Computed values

compound; space group; functional; remark; magnetic moment [μB/formula unit]
FeNiAs2O8; Pc; PBE+U; another spin order may be lower; 2.00
Hf3ZrS8; R-3m; r²SCAN+rVV10; -; 0.00
Hf4CoMg; P4/mmm; GGA-PBEsol; -; 0.29
dilithium tetrachlorozincate; I-42m; r2SCAN meta-GGA; -; 0.00
cubic lanthanum(III) oxide; Ia-3; r2SCAN meta-GGA; -; 0.00
Ta8Au4N3; P2/m; r2SCAN meta-GGA; -; 0.00
Mn2Bi; P4/nmm; r2SCAN meta-GGA; not the ground state; 7.86
Zn2TeS; I-42d; HSEsol; -; 0.00
SrCoSb2S5; Cmcm; r2SCAN meta-GGA; -; 0.00
Sr2AgF7; P-1; r2SCAN meta-GGA; -; 0.00
Y2Sc2O4(OH)2Se; Amm2; vdW-DF-cx; -; 0.00
Ca2FeMo3O12; C2/c; r²SCAN+U; the magnetic order is undecided; 4.00
SrSnN2; R-3m; r2SCAN meta-GGA; -; 0.00
RaCr2Bi2; I4/mmm; GGA-PBEsol; -; 0.00
MoRh2Cu; Pmc21; r2SCAN meta-GGA; -; 0.00
Sr2ZnGe2OSe6; P-42_1m; r2SCAN meta-GGA; -; 0.00
YHfCo2Zn; Imm2; r2SCAN meta-GGA; -; 0.00
Sr2Bi; P4/nmm; r2SCAN meta-GGA; -; 0.00
Nb2Mo4PdHg5C4; R-3m; r2SCAN meta-GGA; -; 0.00
Ti2MnCo; P4/mmm; RPBE; -; 0.18
ScNi4As2; P4_2/mnm; r2SCAN meta-GGA; -; 0.00
Bi3SbO8; P-1; r2SCAN meta-GGA; -; 0.00
Cu2SiTe3; Cc; r2SCAN meta-GGA; -; 0.00
Ta2VWRe4; R-3m; r2SCAN meta-GGA; -; 0.00
RbLiLu2O4; R3m; r²SCANh; -; 0.00
CsTmS2; P63/mmc; PBEsol+SOC; other calculations of this phase find no net moment; 1.77
Li8Mn2Pd2O11; P1; r²SCAN+U; -; 6.00
gallium(II) telluride; P-3m1; r²SCAN+rVV10; -; 0.00
KNa2CoV2O8; P-3; r²SCAN+rVV10; -; 0.00
OsNiF6; R-3; TPSS; other calculations of this phase find no net moment; 4.0
Ba2ZnCuP2; P-6m2; r2SCAN meta-GGA; -; 0.43
TbZrP2; R-3m; r2SCAN meta-GGA; 4f moments left out; 0.00